Computed values

Within r²SCAN, the TiFeRhAl (100) surface in F-43m (TiAl termination above FeRh, from the bulk band edges) is found to have a surface electron affinity of 3.72 eV.
Within r2SCAN+rVV10, cubic Rb2S is found to have a 11 component of the elastic stiffness tensor in Voigt notation of 30.7 GPa, a 12 component of the elastic stiffness tensor in Voigt notation of 12.7 GPa and a 44 component of the elastic stiffness tensor in Voigt notation of 6.6 GPa.